* GdCu3Fe4O12 in Im-3, No. 204: r2SCAN+U gadolinium phonon band centre 105 cm^-1, copper phonon band centre 270 cm^-1, iron phonon band centre 251 cm^-1, oxygen phonon band centre 442 cm^-1
* AgCuZnGeTe4 in I-4: r2SCAN+rVV10 average phonon frequency ⟨ω⟩ 122 cm^-1, ΘD from the first moment of the phonon DOS 234 K, largest gap in the phonon spectrum 19 cm^-1, phonon zero-point energy EZP 22.7 meV atom⁻¹, cv at 298 K 0.235 J/(g K)
* tungsten digermanide in I4/mmm, No. 139: DFT-r2SCAN tungsten phonon band centre 140 cm^-1, germanium phonon band centre 192 cm^-1
* YAgGe in F-43m, No. 216: DFT-r2SCAN yttrium phonon band centre 143 cm^-1, silver phonon band centre 117 cm^-1, germanium phonon band centre 141 cm^-1
* titanium(II) selenide in Pnma, No. 62: DFT-r2SCAN average phonon frequency ⟨ω⟩ 193 cm^-1, ΘD from the first moment of the phonon DOS 371 K, largest gap in the phonon spectrum 0 cm^-1, phonon zero-point energy EZP 36.0 meV atom⁻¹, cv at 298 K 0.364 J/(g K)
* CsRbWS4 in P21/m, No. 11: r2SCAN+rVV10 cesium phonon band centre 54 cm^-1, rubidium phonon band centre 76 cm^-1, tungsten phonon band centre 159 cm^-1, sulfur phonon band centre 231 cm^-1
* In2Ir2O7 in Fd-3m: DFT-r2SCAN indium phonon band centre 133 cm^-1, iridium phonon band centre 199 cm^-1, oxygen phonon band centre 440 cm^-1
* B2 ZrRu: DFT-r2SCAN zirconium phonon band centre 180 cm^-1, ruthenium phonon band centre 165 cm^-1
* colquiriite-type lithium strontium hexafluoroaluminate: DFT-r2SCAN lithium phonon band centre 370 cm^-1, strontium phonon band centre 137 cm^-1, aluminum phonon band centre 464 cm^-1, fluorine phonon band centre 306 cm^-1
* Ag2HgSnTeS3 in Cm, No. 8: r2SCAN+rVV10 average phonon frequency ⟨ω⟩ 144 cm^-1, ΘD from the first moment of the phonon DOS 276 K, largest gap in the phonon spectrum 44 cm^-1, phonon zero-point energy EZP 26.8 meV atom⁻¹, cv at 298 K 0.248 J/(g K)
* Sr2BiAlSe5 in Cmc21, No. 36: r2SCAN+rVV10 strontium phonon band centre 104 cm^-1, bismuth phonon band centre 81 cm^-1, aluminum phonon band centre 303 cm^-1, selenium phonon band centre 129 cm^-1
* Nd4N2Te3 in Pnma: r2SCAN+rVV10 neodymium phonon band centre 119 cm^-1, nitrogen phonon band centre 455 cm^-1, tellurium phonon band centre 95 cm^-1